DFT results

compound & space group & system & theory & remark & result \\
\hline
elpasolite Cl$_{6}$Cs$_{2}$ErNa & - & cesium vacancy (VCs), in the growth that favours it most & r2SCAN+rVV10 with HSE06 band edges & further charges may be stable & defect formation enthalpy with the Fermi energy at midgap -0.12 eV \\
tetragonal CdPb$_{2}$SSe$_{2}$ & I4mm, No. 107 & -1.6% biaxial strain in the (001) plane & PBEsol & - & volume 25 Å3/atom \\
tetragonal zirconium hafnium nickel germanide (ZrHfNi$_{2}$Ge$_{4}$) & P4mm, No. 99 & - & HSE06 & doubtful: the cells may be in different spin or electronic states, so their differences needn't come from the stated change & density of states within about 0.2 eV of the Fermi energy 0.399 states/eV per atom \\
triclinic CdO$_{7}$Rb$_{4}$Si$_{2}$ & P$\bar{1}$, No. 2 & - & r2SCAN & - & convex hull distance ΔE$_{hull}$ 55 meV per atom; cohesive energy of the solid 4.65 eV per atom; mass density 3.86 g/cm³ \\
triclinic C$_{12}$H$_{16}$N$_{2}$O$_{2}$S & P$\bar{1}$, No. 2 & - & r2SCAN+rVV10 & - & formation enthalpy -0.1 eV per atom \\
Cu3Au-type NiPt$_{3}$ & - & dilute Pd impurity & r2SCAN & it replaces Ni; with a chemical potential of -0.31 eV for the replaced atom & solution energy relative to the elemental solute -0.07 eV \\
cubic europium technetium oxide (Eu$_{2}$Tc$_{2}$O$_{7}$) & Fd$\bar{3}$m, No. 227 & - & r2SCAN & - & number of electrons in occupied 2p states per O atom 4.9; band center ε_2p − E$_{F}$ of occupied O states -4.11 eV \\
double perovskite EuO$_{6}$SbSr$_{2}$ & - & - & r2SCAN & - & volume 14 Å3/atom \\
hexagonal O$_{2}$SSc$_{2}$ & P6$_{3}$/mmc, No. 194 & - & r2SCAN & - & absolute value of the nuclear quadrupole coupling constant of oxygen 1.11 MHz; highest O NQR frequency 0.332 MHz; EFG tensor eigenvalue V$_{zz}$ for S 1.80 ×10²¹ V/m²; asymmetry parameter of the electric field gradient at S 0.00; absolute value of the nuclear quadrupole coupling constant of sulfur 3.01 MHz; highest S NQR frequency 1.51 MHz \\
BaLa2Se3 & P-3m1 & - & OFR2 & doubtful: the cell isn't fully relaxed & formation enthalpy -2.2 eV per atom \\
rhombohedral BrHIY & R3m, No. 160 & - & r2SCAN+rVV10 shifted to the HSE06 gap & - & n$_{o}$(589 nm) 2.31; index of refraction for c-polarized light (589 nm) 2.25 \\
Lu2CN & P4/mmm & - & r2SCAN & - & shear modulus μ 116 GPa; tensile modulus 281 GPa \\
orthorhombic Hf-Zr-Pd compound HfZr$_{3}$Pd$_{2}$ & Fmm2, No. 42 & - & r2SCAN & the magnetic order is undecided & maximum atomic magnetic moment μ$_{max}$ 0.21 μ_B; magnetization 0.06 T; Fermi-level spin polarization magnitude 1 %; energy of the lowest non-ferromagnetic order relative to the ferromagnetic state 3 meV per magnetic atom \\
orthorhombic titanium gold silicide (TiAuSi$_{2}$) & Cmcm, No. 63 & - & r2SCAN & - & DOS at E$_{F}$ 0.46 per eV per atom \\
AgTe2S4 & C2/m & - & r2SCAN+rVV10 & - & K$_{0}$ 36 GPa \\
Pnnm Pd2B(010) on Pnma BaSi2O5(100) & - & - & r2SCAN+rVV10 & - & d$_{min}$ (film–substrate) 2.33 angstrom; interface dipole 2.54 eV \\
Sn5Sb4Se & I4/mmm & - & r2SCAN+rVV10 & - & Sn 5s contribution to N(E$_{F}$) in states per eV per Sn atom 0.12; Sn 5p contribution to N(E$_{F}$) in states per eV per Sn atom 0.25; Sb 5s contribution to N(E$_{F}$) in states per eV per Sb atom 0.032; Sb 5p contribution to N(E$_{F}$) in states per eV per Sb atom 0.38; Se 4p contribution to N(E$_{F}$) in states per eV per Se atom 0.17 \\
cubic sodium strontium rhodium hydride (NaSrRhH$_{6}$) & F$\bar{4}$3m, No. 216 & - & r2SCAN & - & convex hull distance ΔE$_{hull}$ 0.0 meV per atom; cohesive energy of the solid 3.06 eV per atom; mass density 3.55 g/cm³ \\
rhombohedral Ge$_{7}$SnTe$_{8}$ & R3m, No. 160 & neutral germanium vacancy (VGe), site 3a at 0 0 0.5, Ge-rich & r2SCAN+rVV10 & - & formation energy before relaxation 0.02 eV; ΔM$_{net}$ 0.0 μ_B \\
cubic Mg-Au-In compound MgAuIn & F$\bar{4}$3m, No. 216 & - & r2SCAN & metallic, and in good metals electrons carry most of the heat & electronic thermal conductivity from the Wiedemann–Franz law at 300 K 120 W/m·K; B/G ratio 3.17; v$_{l}$ 3.55 km/s; sound velocity v$_{T}$ (shear mode) 1.68 km/s; average sound velocity 1.89 km/s; characteristic Debye temperature Θ 199 K; glass limit of κ$_{lat}$ 0.48 W/m·K \\
rhombohedral dysprosium phosphide (Dy$_{4}$P$_{3}$) & R$\bar{3}$m, No. 166 & (01$\bar{1}$8) face & r2SCAN & - & work function 3.3 eV \\
monoclinic rubidium plutonium fluoride (Rb$_{3}$PuF$_{7}$) & Cm, No. 8 & - & HSE06 & - & computed band gap 4.2 eV \\
orthorhombic La-Zn-Sn compound La$_{2}$Zn$_{5}$Sn & Cmcm, No. 63 & - & r2SCAN & - & formation enthalpy -0.5 eV per atom \\
tetragonal Ba$_{2}$BiFO$_{3}$ & P4/nmm, No. 129 & - & AM05 & - & computed band gap 1.2 eV \\
orthorhombic magnesium rhodium telluride (Mg$_{5}$Rh$_{6}$Te) & Cmmm, No. 65 & (010) face, 13.1 Å film & BEEF-vdW & - & work function 4.3 eV \\
tetragonal Pt-In compound PtIn$_{4}$ & P4/mmm, No. 123 & - & r2SCAN & - & volume 25 Å3/atom \\
hexagonal titanium palladium arsenide (Ti$_{2}$PdAs$_{2}$) & P6$_{3}$/mmc, No. 194 & - & r2SCAN & - & intensity reflection coefficient at 450 nm 42 %; intensity reflection coefficient at 550 nm 50 %; intensity reflection coefficient at 633 nm 50 %; intensity reflection coefficient at 650 nm 50 % \\
rhombohedral calcium lead oxide (Ca$_{2}$Pb$_{3}$O$_{8}$) & R$\bar{3}$m, No. 166 & - & a fit to the RPA's screening (on r2SCAN's bands) & - & range-separation parameter μ 1.32 Å⁻¹ \\
cubic hafnium silver sulfide (HfAg$_{3}$S$_{4}$) & P$\bar{4}$3m, No. 215 & - & PBEsol & - & K$_{0}$ 27 GPa \\
hexagonal gallium hafnium nitride (GaHf$_{3}$N$_{2}$) & P6$_{3}$/mmc, No. 194 & - & r2SCAN & - & vibrational free energy F$_{vib}$ at T = 50 K 48 meV per atom; vibrational free energy F$_{vib}$ at T = 100 K 46 meV per atom; vibrational free energy F$_{vib}$ at T = 200 K 31 meV per atom; vibrational free energy F$_{vib}$ at T = 298 K 7 meV per atom; vibrational free energy F$_{vib}$ at T = 600 K -105 meV per atom; vibrational free energy F$_{vib}$ at T = 1000 K -311 meV per atom \\
triclinic C$_{20}$H$_{13}$ClS & P$\bar{1}$, No. 2 & - & r2SCAN+rVV10 & - & distance between the nearest carbon and hydrogen atoms 1.08 angstrom; shortest C–C distance 1.37 angstrom; distance between the nearest carbon and chlorine atoms 1.74 angstrom; distance between the nearest carbon and sulfur atoms 1.77 angstrom \\
monoclinic cobalt iron fluoride (CoFeF$_{4}$) & P2$_{1}$/c, No. 14 & - & r2SCAN+U & - & convex hull distance ΔE$_{hull}$ 1 meV per atom; mass density 4.42 g/cm³ \\